SnBi2As (C2/m) by MACE-MPA-0 (machine-learned potential) (remark: doubtful: it relaxed to a cell whose proportions differ from the given one's by over 8%) → unit cell volume 235.9 Å³, number of atoms in the cell 8, volume per atom 29.48 Å³
Ti2Nb2C3N (Cmmm) by AM05 → volume of the conventional unit cell 167.0 Å³, number of formula units Z 2
Ta11Mo (Immm) by HSE12s → conventional cell volume (24 atoms) 428.8 Å³
Ti4GePN2 (P-6m2) by r2SCAN → cell volume 99.77 Å³, number of atoms in the cell 8
Cu2O (R-3m) by PBEsol+D3(BJ) (remark: doubtful: it relaxed to a cell whose proportions differ from the given one's by over 8%) → unit cell volume (hexagonal axes) 322.0 Å³, number of formula units Z 6
Ag5Cu3 (R-3m) by PET-OMat-S (machine-learned potential) → unit cell volume (hexagonal axes, 24 atoms) 377.2 Å³
HfZr2TiO8 (I-42m) by r2SCAN+rVV10 → unit cell volume 261.5 Å³, number of formula units Z 2
RbKLa2Te4 (C2/m) by PET-OMat-S+D3(BJ) (machine-learned potential) → unit cell volume 619.4 Å³, number of formula units Z 2
PdSe2 (Pa-3) by rev-vdW-DF2 → cell volume V 241.4 Å³, number of atoms in the cell 12, volume per atom 20.12 Å³
NaInTe2 (I-42d) by r2SCAN+rVV10 → unit cell volume (Z = 4) 594.6 Å³
SrSbSe2F (Pca2_1) by r2SCAN+rVV10 → volume of the unit cell (Z = 4) 498.2 Å³, volume per atom 24.91 Å³
Au4WO5 (I-4) by r2SCAN+U → conventional cell volume 385.0 Å³, number of atoms in the cell 20
LiSnTeI (P4/nmm) by r2SCAN+rVV10 → unit-cell volume 481.1 Å³, number of formula units Z 4
V2O (C222) by PBE → cell volume V (Z = 2) 67.87 Å³
Pb2HfZrS6 (Pmm2) by PET-OMat-S (machine-learned potential) → unit cell volume (10 atoms) 261.7 Å³
ZrRuIrAl (F-43m) by rev-vdW-DF2 → cell volume 249.1 Å³, number of formula units Z 4
ZnCl2 (I-42d) by r2SCAN → volume of the unit cell (12 atoms) 309.7 Å³
KIn9As8Te2 (I-4m2) by r2SCAN+rVV10 → volume of the conventional unit cell (40 atoms) 1185 Å³
Sc2Fe3Ga (R-3m) by r2SCAN → cell volume V (hexagonal axes, 18 atoms) 273.4 Å³
Ba2AlBiO6 (Fm-3m) by B1WC → cell volume (Z = 4) 522.0 Å³
NaCl-type gallium nitride by LAK → volume of the conventional unit cell (Z = 4) 76.84 Å³
BaSr3Mn4O12 (P-6m2) by SevenNet-l3i5 (machine-learned potential) (remark: not the ground state) → cell volume (20 atoms) 252.8 Å³
TaAlN (P4/nmm) by LDA → unit-cell volume (6 atoms) 76.49 Å³, volume per atom 12.75 Å³
PrIr2O6 (P-31m) by PBE → volume of the unit cell (Z = 1) 123.7 Å³
CdZn3S4 (I-42m) by PBEsol → unit cell volume 328.0 Å³, number of atoms in the cell 16
B2 MnNi (Pm-3m) by LDA (remark: not the ground state) → cell volume 21.78 Å³, number of atoms in the cell 2
Ba3N2O2(OH)4 (P-1) by HSE06+D3 → volume of the unit cell (Z = 1) 199.3 Å³
FeAl12 (Im-3) by SevenNet-l3i5 (machine-learned potential) → unit cell volume 415.0 Å³, number of formula units Z 2
Ba2BiTe (C2/m) by r2SCAN+rVV10 → unit cell volume 708.6 Å³, number of atoms in the cell 16
Y2Mo3O12 (C2/c) by r2SCAN → unit cell volume (68 atoms) 909.2 Å³
MgZn4S5 (R3m) by SevenNet-0 (machine-learned potential) → volume of the conventional unit cell (hexagonal axes, 30 atoms) 623.4 Å³
TiBr2 (titanium dibromide) (R3m) by rev-vdW-DF2 → unit-cell volume (hexagonal axes) 203.5 Å³, number of atoms in the cell 9, volume per atom 22.61 Å³